First-principles data

HSE06, as a correction to r²SCAN+rVV10 gives a (0 0 1) slab of Ga<sub>3</sub>AlN<sub>4</sub> [Pm] a surface ionization potential from the HSE06 hybrid functional of 6.48 eV and a depth of the HSE06 conduction band edge below the vacuum level at the most stable surface of 2.72 eV.

HSE06, as a correction to r²SCAN+rVV10 gives a (1 -1 0) slab of MgNiIn<sub>4</sub>Al<sub>4</sub>F<sub>30</sub> [P-1] (remark: about 0.7 eV more on a face of like energy) a surface ionization potential from the HSE06 hybrid functional of 10.37 eV and a depth of the HSE06 conduction band edge below the vacuum level at the most stable surface of 8.26 eV.